Simulation summary

- manganese disilicide (MnSi2) [P4/mmm]: HSE06 (remark: other calculations of this phase find no net moment) magnetic moment 0.91 μB per formula unit
- La9Rh2Si2P7 [I4/mmm]: r²SCAN total spin moment 0.00 μB per formula unit
- CsUBS4 [P21/m]: r²SCAN total spin moment per formula unit 2.00 μB
- TiAl5TaFe2 [Cm]: r²SCAN (remark: another spin order may be lower) total spin moment 2.74 μB per formula unit
- Mn3FeB3C [Pm]: r2SCAN+rVV10 (remark: another spin order may be lower) magnetic moment per formula unit 9.45 μB
- HfZnP [Pnma]: r2SCAN+rVV10 total spin moment per formula unit 0.00 μB
- Gd2Ni3 [Cmce]: r²SCAN magnetic moment 14.7 μB per formula unit
- MoZn [Fd-3m]: r²SCAN magnetic moment 0.00 μB per formula unit
- SrHfSb2 [R-3m]: r²SCAN total magnetic moment 0.00 μB per formula unit
- CuHg3Te4 [P-43m]: r²SCAN magnetic moment 0.00 μB/formula unit
- ErH2(BH4) [I4/mmm]: r2SCAN+rVV10 (remark: 4f moments left out) net magnetic moment 0.00 μB per formula unit
- Pb2TiFeO6 [P4/mmm]: WC (remark: another spin order may be lower) total spin moment 3.39 μB/formula unit
- Y2GeTe4 [R-3m]: r2SCAN+rVV10 total magnetic moment 0.00 μB per formula unit
- potassium trifluoroberyllate (KBeF3) [P21]: r2SCAN+rVV10 net moment 0.00 μB/formula unit
- Ba2GeTe2Se2 [P21/m]: r2SCANh total magnetic moment 0.00 μB/formula unit
- PrScS3 [Pnma]: r²SCAN (remark: 4f moments left out) net moment 0.00 μB/formula unit